## alpha-quartz BeF2
B3LYP results
calculated bandgap energy: 10.90 eV

## infinite-layer CaCuO2
DFT-PBEsol results
ΔHf: -1.85 eV/atom

## orthorhombic MoAlSi (Fdd2, No. 43)
DFT-PBEsol results
average linear CTE at 300 K from full quasi-harmonic PBEsol calculations: 7.5 10⁻⁶/K
PBEsol thermal expansion mode cancellation ratio −α_neg/α_pos at 300 K: 0.0 %
observed: MoAlSi (TaSi2 type, P6222): linear thermal expansion coefficient 10.8 10⁻⁶/K (along c, mean up to 800 C, X-ray lattice parameters)

## SrAu (Pm-3m)
DFT-r2SCAN results
density: 8.59 g/cm³
formation energy with respect to competing phases: 57 meV per atom
density of states at the Fermi level: 0.69 per eV per atom

## tetragonal RbAuBr2 (I4/mcm, No. 140)
r2SCAN+rVV10 results
density: 5.57 g/cm³
formation energy with respect to competing phases: 47 meV per atom
cohesive energy per atom: 2.95 eV/atom

## orthorhombic TiVMoB2 (Pmc21, No. 26)
DFT-r2SCAN results
lowest principal resistivity ρ_min at 300 K (phonon scattering only): 6.53 μΩ·cm
ratio of the largest to the smallest principal resistivity: 2.43
phonon contribution to the resistivity at 77 K (Ziman formula, r2SCAN meta-GGA): 0.51 μΩ·cm
phonon-limited temperature coefficient of resistivity α (r2SCAN, 300 K): 0.458 % per K
Drude relaxation time at 300 K (r2SCAN): 31.1 fs
Drude plasma frequency calculated with r2SCAN: 3.86 eV

## monoclinic V2O3(OH) (Pm, No. 6)
r2SCAN+U results
density: 4.36 g/cm³
formation energy with respect to competing phases: 27 meV per atom

## orthorhombic NbMoF8 (Cmmm, No. 65)
r2SCAN+U results
density: 4.42 g/cm³
formation energy with respect to competing phases: 130 meV per atom